{"formula": "Ca2RuO4 (dicalcium ruthenate)", "sg": "Pbca, No. 61", "xc": "r²SCAN", "√⟨u²⟩ per Cartesian component for Ca at 0 K [Å]": 0.048, "√⟨u²⟩ per Cartesian component for Ru at 0 K [Å]": 0.031, "√⟨u²⟩ per Cartesian component for O at 0 K [Å]": 0.057}
{"formula": "RhZr3Hf2", "sg": "R-3m, No. 166", "xc": "GGA-PBEsol", "K0 [GPa]": 122}
{"formula": "Ru3PuB2", "sg": "P6/mmm, No. 191", "xc": "GGA-PBEsol", "volume [Å^3/atom]": 12.7}
{"formula": "Bi2Pd5Ca", "sg": "Immm, No. 71", "xc": "r²SCAN", "CIELAB lightness L*": 79, "CIE a*": 1, "b* (CIELAB color)": 4, "CIELAB chroma C*": 4}
{"formula": "CaAsSe3", "sg": "P1, No. 1", "xc": "r2SCAN+rVV10", "ratio of bulk modulus to shear modulus": 2.08, "compressional wave velocity [km/s]": 3.07, "transverse sound velocity [km/s]": 1.66, "average acoustic velocity [km/s]": 1.85, "ΘD [K]": 185, "κ_min [W/m·K]": 0.40}
{"formula": "GaInCu2Te2Se2", "sg": "C2, No. 5", "xc": "r2SCAN+rVV10 and r2SCAN", "Fröhlich coupling constant α for electrons": 0.089, "binding energy of the electron polaron [meV]": 2.2, "electron-polaron mass m_pol [m_e]": 0.057, "hole Fröhlich coupling constant": 0.234, "h⁺ polaron binding energy [meV]": 5.7, "effective LO phonon energy ħω_LO [meV]": 24}
{"formula": "InNa5Cl8", "sg": "Cmmm, No. 65", "xc": "r²SCAN", "magnetic moment [μB per atom]": 0.00}
{"formula": "4H-germanium", "sg": "P63/mmc, No. 194", "case": "uniaxially strained by -2.4% along [11-20], zero transverse strain", "measured": "unstrained Ge (diamond, Fd-3m): highest zone-centre phonon = 300.7 cm⁻¹ (single crystal, 298 K, Raman scattering)", "xc": "LDA", "remark": "without LO-TO splitting", "highest Γ-point phonon frequency [cm-1]": 298}
{"formula": "Mn4FeRh5", "sg": "P4/mmm", "xc": "r²SCAN", "Mn 3d partial density of states at the Fermi level per eV per Mn atom": 0.51, "Fe 3d partial density of states at the Fermi level per eV per Fe atom": 0.10, "Rh 4d partial density of states at the Fermi level per eV per Rh atom": 0.64}
{"formula": "FeV3Nb2", "sg": "R-3m, No. 166", "case": "+0.8% equibiaxial strain in (0001)", "xc": "GGA-PBEsol", "volume [Å^3/atom]": 14.3}
{"formula": "Au4YCa3", "sg": "Im-3m, No. 229", "xc": "r²SCAN", "minimum Ca–Au interatomic distance [Å]": 3.11, "minimum Y–Au interatomic distance [Å]": 3.11}
{"formula": "Zn4InAs3", "sg": "R-3m", "xc": "r2SCAN with spin–orbit coupling", "remark": "The undoped crystal's own electrons and holes change the coefficient by 10 μV/K or more up to 10²¹ per cm³ at 300 K, up to 10²¹ at 600 K and up to 10²¹ at 900 K, and the second set's often at heavier doping and lower temperature too. Those values, of which some even have their sign reversed, hang on the overlap, and on giving electrons and holes the same relaxation time. r2SCAN can close a real gap. HSE06 gives these bands no gap", "intrinsic electrical conductivity divided by the relaxation time at 300 K [×10¹⁸ per Ω m s]": 120, "intrinsic electrical conductivity divided by the relaxation time at 600 K [×10¹⁸ per Ω m s]": 120, "intrinsic electrical conductivity divided by the relaxation time at 900 K [×10¹⁸ per Ω m s]": 120}